Simulation summary

maricite sodium manganese orthophosphate [Pnma, orthorhombic]; r2SCAN+U; elastic constant C11: 173 GPa; elastic constant C12: 58.7 GPa; elastic constant C13: 71.4 GPa; elastic constant C22: 156 GPa; elastic constant C23: 51.6 GPa; elastic constant C33: 155 GPa
AcYLi₂Te₄ [P2/m, monoclinic]; r2SCAN+rVV10; 5p orbital population per Te atom (occupied states): 4.7; occupied Te 5p band center relative to the valence band maximum: -1.77 eV
Ba₂F₅ [Ibam, orthorhombic], (0 1 0) facet, outermost layer half a plane of F, subsurface F and Ba; r²SCAN; specific surface energy: 0.47 J/m2
K2YbCdAs2 [P-4m2]; r2SCAN+rVV10; electron mass m* in the basal (ab) plane: 0.53 m0; electron effective mass along c: 0.62 m0